First-principles data

Crystal & Space group & Method & Result \\
\hline
BaZnCd$_3$ & I4mm & HISS & volume of the conventional unit cell (10 atoms) 273.1 Å³; volume per atom 27.31 Å³ \\
Hg7SeTe6 & R3m & DFT-PBEsol & volume of the conventional unit cell (hexagonal axes) 1414 Å³; number of formula units Z 3 \\
Ge$_4$S$_7$O & P1 & r²SCAN+rVV10 & volume of the conventional unit cell (Z = 1) 267.2 Å³; volume per atom 22.27 Å³ \\
MgNiAsH & P$\bar{6}$m2 & DFT-r2SCAN & volume of the conventional unit cell 48.48 Å³; number of formula units Z 1 \\
PdAuPb & Pnma & DFT-r2SCAN & volume of the conventional unit cell 241.2 Å³; number of atoms in the cell 12 \\
Pd$_3$P$_2$S$_8$ & P$\bar{3}$m1 & DFT-r2SCAN & volume of the conventional unit cell (13 atoms) 315.5 Å³ \\
La$_2$Pd$_5$Au$_{12}$ & R$\bar{3}$m & DFT-r2SCAN & volume of the conventional unit cell (hexagonal axes, 57 atoms) 1083 Å³ \\
EuCuAl$_4$ & Cmcm & PBE+U & volume of the conventional unit cell (Z = 4) 450.5 Å³ \\